DFT results

Within r2SCAN+rVV10, BaAg2GeSe2S2 [C2, no. 5] is found to have a heat capacity at constant volume (50 K) of 87.2 J/(mol K), a heat capacity at constant volume (100 K) of 139.2 J/(mol K), a heat capacity at constant volume (200 K) of 176.8 J/(mol K), a heat capacity at constant volume (298 K) of 188.0 J/(mol K), a heat capacity at constant volume (600 K) of 196.8 J/(mol K) and a heat capacity at constant volume (1000 K) of 198.4 J/(mol K). Ti3NbZn4 [Pmmm, no. 47] was studied in r2SCAN meta-GGA, where its E above hull equals 82 meV/atom, its E_coh equals 3.46 eV/atom, its density of states at the Fermi level equals 0.47 per eV per atom, its bare electronic specific heat coefficient γ equals 8.88 mJ/(mol K²) and its ρ equals 6.70 g/cm^3. V3C2N [C2/m] was studied in PBEsol+DMFT, where its coefficient of the T-linear term in the electronic heat capacity equals 11.634 mJ/(mol K²). Sr3Ag6Sb5 [Pmmn] was studied in r2SCAN+rVV10, where its E above hull equals 31 meV/atom, its E_coh equals 3.30 eV/atom, its density of states at the Fermi level equals 0.30 per eV per atom, its bare electronic specific heat coefficient γ equals 9.9 mJ/(mol K²), its ρ equals 7.17 g/cm^3 and its formation energy per atom including spin-orbit coupling equals -0.530 eV/atom. ZnMnIrO6 [P-31c, no. 163] was studied in r2SCAN+U, where its S_vib at 50 K equals 8.1 J/(mol K), its S_vib at 100 K equals 35.1 J/(mol K), its S_vib at 200 K equals 97.2 J/(mol K), its S_vib at 298 K equals 154.8 J/(mol K), its S_vib at 600 K equals 286.2 J/(mol K) and its S_vib at 1000 K equals 394.2 J/(mol K). Within PBEsol+DMFT, FeB-type titanium monoboride (TiB) is found to have a coefficient of the T-linear term in the electronic heat capacity of 2.670 mJ/(mol K²). In experiments on TiB (Pnma), the Sommerfeld coefficient is 2.96 mJ/(mol K²). Within PET-OMAD-S (machine-learned potential), HfZr3N4 [Pmmm] is found to have a lowest zone-center optical phonon frequency (negative if imaginary) of 128.3 cm-1, a mean linear expansion coefficient α at 300 K of 6.663 10⁻⁶/K, a Gruneisen gamma at 300 K of 1.776, a heat capacity at 300 K under constant pressure of 158.24 J/(mol K) and an absolute entropy at 298.15 K of 160.08 J/(mol K). Within r2SCAN meta-GGA, NiPd2 [C2/m, no. 12] is found to have an E above hull of 30 meV/atom, an E_coh of 4.27 eV/atom, a density of states at the Fermi level of 0.66 per eV per atom, a bare electronic specific heat coefficient γ of 4.65 mJ/(mol K²) and a ρ of 10.88 g/cm^3. Within r2SCAN meta-GGA, Ni3Ga4 with 16/32 substitution of Ga atoms by Zn is found to have a relative volume of formation of -8.84 %, a formation energy (E_form) of -0.3452 eV/atom and a ΔE vs. competing phases of -0.0148 eV/atom. Sr2Cu3Ge5 [Ibam, no. 72] was studied in r2SCAN meta-GGA, where its E above hull equals 35 meV/atom, its E_coh equals 3.82 eV/atom, its density of states at the Fermi level equals 0.27 per eV per atom, its bare electronic specific heat coefficient γ equals 6.4 mJ/(mol K²) and its ρ equals 6.37 g/cm^3. Sc2ZrAlN [P4/mmm, no. 123] was studied in r2SCAN meta-GGA, where its E above hull equals 36 meV/atom, its E_coh equals 5.55 eV/atom, its density of states at the Fermi level equals 0.49 per eV per atom, its bare electronic specific heat coefficient γ equals 5.75 mJ/(mol K²) and its ρ equals 4.29 g/cm^3. Within r2SCAN, harmonic, at constant volume, SrGeO3 [Pm-3m] is found to have a constant-volume heat capacity at 298 K (r2SCAN, harmonic approximation) of 99.0 J/(mol K). Ca2SnIrO6 [P21/c] was studied in r2SCAN meta-GGA, where its heat capacity at constant volume (50 K) equals 25 J/(mol K), its heat capacity at constant volume (100 K) equals 80 J/(mol K), its heat capacity at constant volume (200 K) equals 158 J/(mol K), its heat capacity at constant volume (298 K) equals 197 J/(mol K), its heat capacity at constant volume (600 K) equals 234 J/(mol K) and its heat capacity at constant volume (1000 K) equals 243 J/(mol K). B27 hafnium monoboride (HfB) was studied in r2SCAN meta-GGA, where its E above hull equals 14 meV/atom, its E_coh equals 7.07 eV/atom, its density of states at the Fermi level equals 0.37 per eV per atom, its bare electronic specific heat coefficient γ equals 1.76 mJ/(mol K²), its ρ equals 12.17 g/cm^3 and its formation energy per atom including spin-orbit coupling equals -0.792 eV/atom. In experiments on it, the density is 12.19 g/cm³ (orthorhombic). In experiments on HfB (phase not stated), the formation enthalpy is -47 kcal/mol, or -1.02 eV/atom (298 K). Within r2SCAN meta-GGA, Zn5GaAl6 [P2/m, no. 10] is found to have an E above hull of 55 meV/atom, an E_coh of 2.59 eV/atom, a density of states at the Fermi level of 0.30 per eV per atom, a bare electronic specific heat coefficient γ of 8.5 mJ/(mol K²) and a ρ of 4.99 g/cm^3. Within PBEsol+DMFT at 600 K with a fixed double counting, paramagnetic, cubic Laves phase LuCo2 [Fd-3m, no. 227] is found to have a paramagnetic DMFT band gap of 0.0 eV, a DFT+DMFT mass enhancement factor of 1.60, a Sommerfeld parameter γ per f.u. in dynamical mean-field theory (DMFT) of 12.1 mJ/(mol K²), a maximum DMFT instantaneous local moment √⟨m_z²⟩ of 1.50 μ_B and a maximum persistent local magnetic moment along one axis in the paramagnetic state (DMFT) of 0.37 μ_B. In the lab, it shows a band gap of 0 eV (a metal, no gap) and a Sommerfeld coefficient of 26.55 mJ/(mol K²) (zero field, at 0 K, low-temperature heat capacity).